DFT results

According to r2SCAN meta-GGA, Sr2CaZr3O9 (Pm) has an average Zr-site bond length (6 nearest neighbors) of 2.102 Å.